r²SCAN, harmonic predicts that RuCo<sub>2</sub>Mn<sub>3</sub>As<sub>3</sub> (Amm2) has a highest lattice vibrational frequency from the r2SCAN meta-GGA of 310 cm-1, a r2SCAN frequency of the softest cell-doubling mode (imaginary shown as negative) of 16 cm-1, an ω<sub>upper</sub>/ω<sub>lower</sub> of the lowest phonon gap (r2SCAN, 1 if none) of 1 and a volumetric heat capacity at 298 K in the harmonic approximation (r2SCAN) of 2.826 MJ/(m³·K).

r2SCAN predicts that RuMg<sub>2</sub>Ge (P6<sub>3</sub>/mmc) has an intensity reflection coefficient at 450 nm of 41 %, an intensity reflection coefficient at 550 nm of 48 %, an intensity reflection coefficient at 633 nm of 51 % and an intensity reflection coefficient at 650 nm of 52 %.

r²SCAN+rVV10 predicts that Ag2(NH3)4SO4 (P-421c) has a m<sub>e</sub>* in the ab plane of 0.81 m_e and an electron mass parallel to the c-axis of 0.99 m_e.

r²SCAN+rVV10 predicts that In<sub>2</sub>Ba<sub>6</sub>OF (Fm-3m) has an intensity reflection coefficient at 450 nm of 34 %, an intensity reflection coefficient at 550 nm of 43 %, an intensity reflection coefficient at 633 nm of 45 % and an intensity reflection coefficient at 650 nm of 46 %.

r²SCAN+U predicts that Sr<sub>2</sub>NiSe<sub>3</sub>O<sub>9</sub> (P-1) (at a temperature of 300 K) has a cubic force at classical thermal amplitudes (% of harmonic) of 16, a percentage share of four-phonon interactions in the scattering of heat-conducting phonons of 18 and a Wigner coherence term as a percentage of total κ<sub>L</sub> of 30.

RPA+ on r²SCAN's orbitals gives the Ge–vacancy pair moving on the Ti sublattice in rutile titanium(IV) oxide (charge state -4) (remark: this method missed its lab check) an E<sub>m</sub> along [0 0 1] of 1.71 eV.

r2SCAN predicts that the (11-20) surface of W2ReC3 (R32) has a surface energy of 3.62 J/m^2.

HSE06+D3 gives Ba<sub>4</sub>Ge<sub>3</sub>S<sub>9</sub>Cl<sub>2</sub> (P6<sub>3</sub>) a theoretical smallest valence-to-conduction band separation at the same k-point of 3.87 eV. Measurements on it find a band gap of 2.91 eV (hexagonal).

r2SCAN predicts that Ga<sub>2</sub>Co<sub>2</sub>Ba (Fddd) has a 4p orbital population per Ga atom (occupied states) of 2.5 and a gallium 4p band centre (filled states only, Fermi level at zero) of -2.23 eV.

r2SCAN predicts that a (10-11) slab of In<sub>2</sub>Ti<sub>2</sub>N (R-3m) (terminated by In over In) has a work function of 3.98 eV.

r²SCAN+U predicts that BaV(PO4)2 (P-1) has a shear modulus G of 37.0 GPa, an elastic modulus (E) of 85.8 GPa, a negative ratio of transverse to axial strain of 0.16, a mass per unit volume of 3.96 g/cm³, a bulk modulus of 36.5 GPa and a universal anisotropy index (5G_V/G<sub>R</sub> + K<sub>V</sub>/K<sub>R</sub> − 6) of 1.7.

r2SCAN gives Co3NiAs4 (Pm) an average Co Bader charge of 0.21 e, an average Ni Bader charge of 0.15 e and an average As Bader charge of -0.20 e.

r2SCAN predicts that a dilute B solute on C's site in Y4C5 (Pbam) (remark: with a chemical potential of -0.58 eV for the replaced atom) has a dissolution energy from the elemental solute of -0.54 eV.

r2SCAN gives SnY<sub>4</sub>SeS<sub>2</sub> (P2/m) a cell volume per atom of 24.1 Å^3/atom.

SG4 predicts that WTa2Si2C5 (R3m) has an average DOS within approximately ±0.2 eV of the Fermi level of 0.386 states/eV per atom.

r2SCAN gives actinium mononitride (P6<sub>3</sub>mc) a shear modulus G of 18 GPa and an elastic modulus (E) of 50 GPa.